Crystal; Symmetry; Theory; Remark; Result
KAlS2; P-4m2; r²SCAN; -; "unit-cell volume 104.2 Å³; number of atoms in the cell 4"
AuLi2F3; I4/mmm; PET-MAD-S 1.6 (machine-learned potential); doubtful: it relaxed to a cell whose proportions differ from the given one's by over 8%; "unit-cell volume 151.1 Å³; number of formula units Z 2; volume per atom 12.59 Å³"